compound & space group & functional & result \\
\hline
Mn4SbSe8 & R-3m & r²SCAN & unit-cell volume (hexagonal axes) 930.5 Å³; number of formula units Z 3 \\
B5N4P & #44 & PET-OMat-S (machine-learned potential) & unit-cell volume (20 atoms) 139.0 Å³; volume per atom 6.950 Å³ \\
C9H14F5PSe & P-1 & r²SCAN+rVV10 & unit-cell volume (Z = 2) 589.8 Å³; volume per atom 9.830 Å³ \\
TiIrSi & #187 & DFT-LDA & unit-cell volume (3 atoms) 41.53 Å³ \\